trigonal Nb2MoReS8 (space group P3m1) was studied in rVV10 (remark: doubtful: the cells may be in different spin or electronic states, so their differences needn't come from the stated change), where its net spin moment equals 0.01 μB/atom.

monoclinic HfTiN (space group C2/m) was studied in r²SCAN, where its B0 equals 182 GPa.

A neutral Ti-on-Al antisite (Ti(Al)) (site 2 of 3) in orthorhombic Ti6CuAl5 (space group Cmmm) (36-atom supercell) was studied in GGA-PBEsol, where its DOS near EF (about ±0.4 eV) equals 0.957 states/eV per atom.

A neutral Zn interstitial in Hf5ZnSb3 (space group P63/mcm) (36-atom cell, from the pure elements) was studied in GGA-PBEsol, where its formation energy E_f equals 4.35 eV.

Within r2SCAN with spin–orbit coupling, n-type conduction in trigonal PbBi4Te7 (space group P-3m1) (remark: The undoped crystal's own electrons and holes change the coefficient by 10 μV/K or more up to 10¹⁹ per cm³ at 300 K, up to 10¹⁹ at 600 K and up to 10²⁰ at 900 K, and the second set's often at heavier doping and lower temperature too. Those values, of which some even have their sign reversed, hang on the gap, and on giving electrons and holes the same relaxation time. r2SCAN usually makes a gap too narrow. HSE06 gives these bands a gap of 0.07 eV) is found to have a Seebeck coefficient at 600 K and a carrier concentration of 1e+20 cm⁻³ of -91 μV/K.

monoclinic LaYS3 (space group P21/m) (T = 300 K) was studied in r²SCAN, where its median heat-carrier speed in the least thermally conductive direction equals 1.5 km/s and its median relaxation time of heat-carrying phonons along the lowest-κ direction equals 9.0 ps.

Within r²SCAN, orthorhombic GaAsO3 (space group Pcca) is found to have a Ga 4s orbital occupancy per atom of 0.5, a band center ε_4s − E_VBM of occupied Ga states of -6.64 eV, a Ga 4p orbital occupancy per atom of 0.8, a band center ε_4p − E_VBM of occupied Ga states of -4.45 eV, an As 4s orbital occupancy per atom of 1.5 and a band center ε_4s − E_VBM of occupied As states of -7.82 eV.

Within r2SCAN+rVV10 with HSE06 band edges, Se vacancy in Mo2SeS3 (space group P3m1) (in the growth that favours it most) is found to have a defect formation energy with EF halfway between the VBM and CBM of 1.48 eV.

Within HSE, RbIrF6 (space group R-3m) is found to have a calculated smallest valence-to-conduction band separation at the same k-point of 2.02 eV.

Within r²SCAN, BaZn2 (space group C2/m) is found to have a reflectance trough wavelength of 500 nm and a reflectivity at the bottom of the spectral dip of 46 %.

Within r²SCAN, the (110) tetragonal Sc4ZrAg5 surface (space group P4/mmm) (9.5 Å thick layer) is found to have a WF of 3.66 eV.

Within r²SCAN, NdCdGa (space group P-62m) is found to have an interband part of Im ε(ω) at a photon energy of 3 eV of 15 and an interband part of Im ε(ω) at a photon energy of 5 eV of 7.7.

TaNi2Ir (space group Amm2) was studied in r²SCAN, where its Ta 5d partial density of states at the Fermi level per eV per Ta atom equals 0.20, its Ni 3d partial density of states at the Fermi level per eV per Ni atom equals 0.28 and its Ir 5d partial density of states at the Fermi level per eV per Ir atom equals 0.21.

Nb incorporated on the Ti sublattice (Nb(Ti)) in monoclinic HfTiO4 (space group P2/c) was studied in r2SCAN with HSE06 band edges (remark: further charges may be stable), where its zero-phonon energy for hole capture at a centre of charge 0 equals 3.84 eV, its Franck-Condon shift dFC for capture of a hole by a center of charge 0 equals 0.82 eV, its average phonon energy for hole capture in charge state 0 equals 82 meV, its S (Huang–Rhys, lower bound) for h⁺ capture at q = 0 equals 9.9 and its peak emission energy Eem for hole capture at charge 0 (if radiative) equals 3.02 eV.

Measurements on MnS (F-43m) find an ordered moment of 5 μB (β, zinc blende, for Mn). beta-MnS was studied in r2SCAN+D3, where its m_spin(Mn) equals 4.09 μ_B.

Within r2SCAN+rVV10, triclinic C13H14O3 (space group P-1) is found to have a VB1–VB2 splitting of 0.00 eV.

tetragonal NiAgZn2 (space group P4/mmm) was studied in r²SCAN, where its interband part of Im ε(ω) at a photon energy of 0.5 eV equals 21, its interband part of Im ε(ω) at a photon energy of 0.75 eV equals 13, its interband part of Im ε(ω) at a photon energy of 1 eV equals 11, its interband part of Im ε(ω) at a photon energy of 1.25 eV equals 9.7, its interband part of Im ε(ω) at a photon energy of 1.5 eV equals 9.6 and its interband part of Im ε(ω) at a photon energy of 2 eV equals 7.9.

Within HSE, tetragonal CaTaWO6 (space group P42nm) is found to have a max. abs. magnetic moment per W atom (within atomic spheres) of 0.42 μ_B.

magnetoplumbite-type CaAl12O19 was studied in r²SCAN, where its VB1–VB2 splitting equals 0.00 eV.

Within r²SCAN, the (111) elpasolite K2LiInF6 surface is found to have a γ_surf of 0.44 J m-2.

tetragonal Rb2UI5Cl (space group I4mm) was studied in r2SCAN+U shifted to the HSE06 gap, where its long-wavelength limit of the optical refractive index n∞ equals 1.86, its electronic dielectric constant equals 3.47, its index of refraction at 589 nm equals 1.93, its long-wavelength Δn equals 0.043, its Δn at 589 nm equals 0.058 and its direct-transition absorption onset at α = 1 × 10⁴ cm⁻¹ equals 2.69 eV.

Within HSE, tetragonal La3MgN3 (space group P4/mmm) is found to have a calculated band gap of 0.00 eV.

Within r²SCAN, Zn12Sn (space group I4/mmm) is found to have a nearest-neighbour Zn–Zn distance of 2.57 Å and a nearest-neighbour Zn–Sn distance of 3.15 Å.

Within r²SCAN, the (001) tetragonal Pr5GeSi2 surface (space group I4/mcm) (outermost layer half a layer of Ge, subsurface 2 Pr) is found to have a WF of 3.22 eV.

Measurements on unstrained FeSi2 (beta, Cmce) find a smallest direct gap of 0.85 eV (optical). Within DSH, FeSi2 (space group Cmce) (-2% biaxial strain in the (010) plane) is found to have a calculated Eg^dir of 1.597 eV.

tetragonal CuInSe2 (space group I-42m) (T = 300 K) was studied in r2SCAN+rVV10, where its heat-carrier mean free path (median) equals 19 nm, its thermal-conductivity-weighted median phonon group velocity equals 1.5 km/s and its median phonon scattering time for heat-carrying modes equals 13 ps.

Within r²SCAN, Pt5HgP (space group P4/mmm) is found to have a ΔHf of -0.25 eV per atom.

Zr3NiSb7 (space group Pnma) was studied in r²SCAN, where its interband part of Im ε(ω) at a photon energy of 3 eV equals 21 and its interband part of Im ε(ω) at a photon energy of 5 eV equals 11.

monoclinic PdNpBr6 (space group C2/m) was studied in r2SCAN+rVV10, where its atomic volume equals 31.2 Å³/atom.

Within r²SCAN, CaCu4In (space group F-43m) is found to have a plasma frequency of 5.19 eV, a root-mean-square Fermi velocity of 5.86 ×10⁵ m/s and a ρλ of 11.8 ×10⁻¹⁶ Ω m².

Y3Co2Al5 (space group P4/mbm) was studied in r²SCAN, where its calculated density equals 4.65 g/cc.

orthorhombic Mn2Pt5Ga (space group Pbam) was studied in r²SCAN, where its calculated band gap equals 0.00 eV.